Computed values

| compound | space group | method | electronic density of states at the Fermi level N(EF) [per eV per atom] |
|---|---|---|---|
| Ba3SnP3 | Pnma | r2SCAN+rVV10 | 0.070 |
| Ba3In2GeSi | Imm2, No. 44 | r²SCAN | 0.37 |
| La2Cu3AgGa4 | P-4m2 | r²SCAN | 0.60 |
| ZnZr4N3 | P63/mmc | r²SCAN | 0.41 |
| NdNi2As2 | I4/mmm, No. 139 | r²SCAN | 0.37 |
| Ta2Ga3Al4 | C2/m | r²SCAN | 0.33 |
| LiPuAs2 | Pm | r²SCAN | 0.13 |
| Ba2Pd3As | Pmm2, No. 25 | r²SCAN | 0.45 |
| Pd4PtAg3 | C2/m, No. 12 | r²SCAN | 1.01 |
| MgZrIrPt | F-43m, No. 216 | r²SCAN | 0.47 |
| U2Co2In | P4/mbm, No. 127 | r²SCAN | 1.20 |
| IrZn6 | Fm-3m, No. 225 | r²SCAN | 0.30 |
| BaGeF | R-3m | r²SCAN | 0.031 |
| V6AlSb | Amm2, No. 38 | r²SCAN | 0.50 |
| Y3GaOS | P2_1/m, No. 11 | r²SCAN | 0.32 |
| Mo2Co3Rh3 | Amm2 | r²SCAN | 0.73 |
| Sr2Zn3In | Fmmm | r²SCAN | 0.68 |
| Sc4Ti2Ga3N3 | C2/c, No. 15 | r²SCAN | 0.47 |
| Rh2Pt3Cu | P4/mmm | r²SCAN | 1.12 |
| Pd7InSe2 | I4/mmm, No. 139 | r²SCAN | 0.57 |
| SrAgZnSi2 | I-4m2 | r²SCAN | 0.22 |
| Lu3NiRh2 | P4/mmm, No. 123 | r²SCAN | 0.45 |
| La4YSc | Cmmm, No. 65 | r²SCAN | 1.14 |
| HfZrPdZn | P4mm | r²SCAN | 0.70 |